Computed values

At the HSE06+D3(BJ) level, GaSe (C2/m) shows a conventional cell volume (24 atoms) of 565.4 Å³.
According to MACE-MPA-0+D3(BJ) (machine-learned potential), Cu₂SO₄ (P2/c) has a conventional cell volume (14 atoms) of 185.5 Å³.
According to DFT-PBEsol, GaMnF₆ (R3̄) has a conventional cell volume (hexagonal axes, Z = 3) of 299.6 Å³ and a volume per atom of 12.48 Å³.
According to DFT-r2SCAN, AlMnHf (Imma) has a conventional cell volume of 199.8 Å³ and a number of atoms in the cell of 12.